First-principles data

We ran GGA-PBEsol on W2Ru3Ag3 (Amm2, orthorhombic) and found that its enthalpy of formation is 0.41 eV/atom.
When Mg6Ga5Ge (Cmmm, orthorhombic) is calculated with r²SCAN, the volume-normalized absorption cross section of a small nanosphere in water (400–700 nm) is 10 μm²/μm³ and the volume-normalized absorption cross section of a small nanosphere in water (700–1350 nm) is 1.5 μm²/μm³.